Simulation summary

Within DFT (LDA), Ti₅V₃ (space group P4/mmm) is found to have a cell volume V (8 atoms) of 116.7 Å³ and a volume per atom of 14.59 Å³.
Ta3AsSe3 (space group P63/m) was studied in DFT (r2SCAN), where its cell volume V equals 299.7 Å³ and its number of formula units Z equals 2.
Within DFT (r2SCAN), LiCuZnS₂ (space group P3m1) is found to have a cell volume V of 83.15 Å³ and a number of atoms in the cell of 5.
BaIr (space group R3̄m) was studied in BEEF-vdW, where its cell volume V (hexagonal axes) equals 461.3 Å³ and its number of formula units Z equals 6.
Pt₅Pd₃ (space group R3̄m) was studied in r2SCAN+D3(BJ), where its cell volume V (hexagonal axes) equals 357.5 Å³, its number of atoms in the cell equals 24 and its volume per atom equals 14.89 Å³.
YAlO₃ (space group R3̄c) was studied in DFT (PBE), where its cell volume V (hexagonal axes, 30 atoms) equals 311.9 Å³ and its volume per atom equals 10.40 Å³.
Nb₂WSnSe₈ (space group Imm2) was studied in DFT (LDA), where its cell volume V (24 atoms) equals 530.1 Å³ and its volume per atom equals 22.09 Å³.
Within DFT (PBEsol), ordered Sc₀.₅In₀.₅N (space group Pmc2₁) is found to have a cell volume V (8 atoms) of 117.9 Å³ and a volume per atom of 14.74 Å³.
Within AM05, LiAlSe₂ (space group I4̄2d) is found to have a cell volume V of 376.2 Å³, a number of atoms in the cell of 16 and a volume per atom of 23.51 Å³.
AgCuIn₂S₂Te₂ (space group C2) was studied in r2SCAN0, where its cell volume V (Z = 2) equals 432.4 Å³.
BrI (space group F4̄3m) was studied in r2SCAN+D3(BJ), where its cell volume V (Z = 4) equals 396.8 Å³ and its volume per atom equals 49.60 Å³.
InGa₂AlO₆ (space group Pna2₁) was studied in DFT (r2SCAN), where its cell volume V (40 atoms) equals 426.8 Å³.
Within PET-OMAD-S+D3(BJ) (machine-learned potential), AgCu2PS4 (space group I-42m) is found to have a cell volume V of 276.5 Å³, a number of atoms in the cell of 16 and a volume per atom of 17.28 Å³.
Ba2RuGaO6 (space group Fm-3m) was studied in hybrid DFT (HSE06) (remark: not the ground state), where its cell volume V equals 503.7 Å³, its number of atoms in the cell equals 40 and its volume per atom equals 12.59 Å³.
Within SevenNet-0 (machine-learned potential), ScBi₃O₄Se₂ (space group Amm2) is found to have a cell volume V (Z = 2) of 364.1 Å³.
Within MACE-MPA-0 (machine-learned potential), PtAg₃ (space group I4/mmm) is found to have a cell volume V (8 atoms) of 137.9 Å³ and a volume per atom of 17.24 Å³.